PBEsol+DMFT predicts that Ti3AuN (space group Pm-3m) (+3% biaxial strain in the (001) plane) has an electronic specific heat coefficient Cel/T of 24.785 mJ/(mol K²).
r2SCAN+rVV10 predicts that La7RhBr12 (space group R-3) has an energy above the convex hull of 50 meV per atom, an atomization energy per atom of 4.58 eV per atom, an electronic DOS g(EF) of 0.43 per eV per atom, an unenhanced Sommerfeld coefficient γ of 20.2 mJ/(mol K²) and a density of 4.90 g/cm³.
r2SCAN gives orthorhombic BeGeAsP (space group I2_12_12_1) an isochoric heat capacity CV at T = 50 K of 14.4 J/(mol K), an isochoric heat capacity CV at T = 100 K of 38.0 J/(mol K), an isochoric heat capacity CV at T = 200 K of 68.0 J/(mol K), an isochoric heat capacity CV at T = 298 K of 82.0 J/(mol K), an isochoric heat capacity CV at T = 600 K of 94.4 J/(mol K) and an isochoric heat capacity CV at T = 1000 K of 98.0 J/(mol K).
PBEsol+DMFT gives rhombohedral Ni2LaGe (space group R-3m) an electronic specific heat coefficient Cel/T of 7.724 mJ/(mol K²).
r2SCAN predicts that monoclinic Fe2Sb3Se (space group Pm) has an energy above the convex hull of 121 meV per atom, an atomization energy per atom of 3.26 eV per atom, an electronic DOS g(EF) of 0.37 per eV per atom, an unenhanced Sommerfeld coefficient γ of 5.22 mJ/(mol K²), a density of 7.65 g/cm³ and a formation energy per atom including spin-orbit coupling of -0.014 eV per atom.
r2SCAN predicts that orthorhombic Al6Mn6Zr (space group Imm2) has an energy above the convex hull of 56 meV per atom, an atomization energy per atom of 3.88 eV per atom, an electronic DOS g(EF) of 0.38 per eV per atom, an unenhanced Sommerfeld coefficient γ of 11.8 mJ/(mol K²) and a density of 4.99 g/cm³.
PBEsol+DMFT predicts that cubic SnRuMnTi (space group F-43m) has an electronic specific heat coefficient Cel/T of 22.552 mJ/(mol K²).
r2SCAN gives tetragonal SnZn2Pd4Hf (space group P4/mmm) an energy above the convex hull of 122 meV per atom, an atomization energy per atom of 4.18 eV per atom, an electronic DOS g(EF) of 0.46 per eV per atom, an unenhanced Sommerfeld coefficient γ of 8.64 mJ/(mol K²), a density of 11.07 g/cm³ and a formation energy per atom including spin-orbit coupling of -0.556 eV per atom.
PET-OMAD-S (machine-learned potential) gives orthorhombic ordered Sc0.5In0.5N (space group Cmmm) a lowest ω_opt(Γ) (< 0 if imaginary) of 114.0 cm^-1, a mean linear expansion coefficient α at room temperature of 9.770 ×10⁻⁶ K⁻¹, a heat-capacity-weighted average of the mode Grüneisen parameters at room temperature of 1.889, a constant-pressure heat capacity at room temperature of 41.24 J/(mol K) and a S at 298.15 K of 41.12 J/(mol K).
r2SCAN gives monoclinic UNiRbS4 (space group P2_1/m) an energy above the convex hull of 89 meV per atom, an atomization energy per atom of 4.48 eV per atom, an electronic DOS g(EF) of 0.23 per eV per atom, an unenhanced Sommerfeld coefficient γ of 3.71 mJ/(mol K²), a density of 5.06 g/cm³ and a formation energy per atom including spin-orbit coupling of -1.244 eV per atom.
r2SCAN predicts that tetragonal ZnCo5Mn4 (space group P4/mmm) has an energy above the convex hull of 97 meV per atom, an atomization energy per atom of 3.87 eV per atom, an electronic DOS g(EF) of 0.76 per eV per atom, an unenhanced Sommerfeld coefficient γ of 18.0 mJ/(mol K²) and a density of 8.37 g/cm³.
r2SCAN gives rhombohedral TbCe3La4N8 (space group R-3m) an energy above the convex hull of 10 meV per atom, an electronic DOS g(EF) of 0.53 per eV per atom, an unenhanced Sommerfeld coefficient γ of 20.0 mJ/(mol K²), a density of 7.55 g/cm³ and a M_tot (excl. Tb 4f) of 1.62 μB per formula unit.